SnF₄(001)/TbN(100) by r2SCAN+rVV10 → work of separation per unit area 0.820 J m⁻², shortest distance across the interface 2.36 Å, interfacial dipole energy 3.25 eV
Ga₂AsP(100) [zincblende (110)]/orthorhombic SrZrO₃(010) by r2SCAN+rVV10 → work of separation per unit area 1.00 J m⁻², shortest distance across the interface 1.97 Å, interfacial dipole energy 2.13 eV
Ag₂SiO₃(011)/PbSe(110) by r2SCAN+rVV10 → work of separation per unit area 1.48 J m⁻², shortest distance across the interface 2.41 Å, interfacial dipole energy 0.03 eV
P63/mmc Er(0001) on P63/m Ba4Ta2O9(0001) by r2SCAN+rVV10 (remark: this method failed a lab check: work of separation) → work of separation per unit area 1.04 J m⁻²
interface between Pd(111) and Ga₂O₃(01−12) (corundum type) by r2SCAN+rVV10 (remark: this method failed a lab check: a work of adhesion's change between two substrates) → interface separation energy 1.61 J m⁻², work of adhesion (lesser of the work of separation and twice the metal surface energy) 1.61 J m⁻², Young–Dupré contact angle 98 degrees
Rb₂HgO₂(001)/cubic CuI(110) by r2SCAN+rVV10 → work of separation per unit area 0.195 J m⁻², shortest distance across the interface 3.10 Å, interfacial dipole energy -0.562 eV
InAs(110)/BaZrO₃(110) by r2SCAN+rVV10 → work of separation per unit area 1.15 J m⁻², shortest distance across the interface 2.18 Å, interfacial dipole energy 1.24 eV
Ni₃C(01-12)/V₂AlC(0001) by r2SCAN+rVV10 → work of separation per unit area 4.90 J m⁻², shortest distance across the interface 2.24 Å, work function difference (Ni₃C minus V₂AlC) 0.00 eV